rhodium mercury lead sulfide (Rh3HgPbS2) (space group R-3m, No. 166) by DFT-r2SCAN => unit cell volume (hexagonal axes, 21 atoms) 392.9 Å³